DFT results

| compound | symmetry | case | theory | theoretical Eg [eV] | experimental value |
|---|---|---|---|---|---|
| ZnFe3P4O14 | P2_1/c, no. 14 | - | HSE06 | 3.22 | - |
| C12H14CuN4O4 | Fdd2, no. 43 | - | r2SCAN+rVV10 | 1.91 | - |
| YCoMnO5 | C2/c | - | r2SCAN+U | 1.37 | - |
| Ca3Ba3As4P2 | P-62m, no. 189 | - | r2SCAN+rVV10 | 0.56 | - |
| NiSc2Mg | P4/mmm, no. 123 | - | AM05 | 0.00 | - |
| B2AsP | P-4m2, no. 115 | - | LAK | 1.63 | - |
| CsSe4 | P21/c | - | HSE06 | 1.59 | - |
| Na2TeO3 | P21/c | - | HSE06 | 4.42 | - |
| orthorhombic calcium silicon nitride | - | - | HSE06 | 4.75 | optical gap 4.16 eV (orthorhombic, approximate value, diffuse reflection spectrum) |
| CrZnKCl6 | P-31c, no. 163 | - | HSE06 | 4.20 | - |
| Ba2ZrS4 | I4/mmm | on the r2SCAN+rVV10 structure | QSGW with the vertex | 1.80 | - |
| C11H9Cl2NO2 | P-1 | - | HSE06 | 3.85 | - |
| Mo2BaK2O8 | R-3m, no. 166 | uniaxial [1-100] strain of +2% | BEEF-vdW | 4.50 | - |
| LaLiFr2Br6 | Fm-3m, no. 225 | - | HSE06 | 5.34 | - |
| Ta3ZrW2 | P4/mmm | +2% uniaxial strain along [001] | r2SCAN+SOC | 0.00 | - |
| Cr5W3 | P4/mmm, no. 123 | - | PBEsol | 0.00 | - |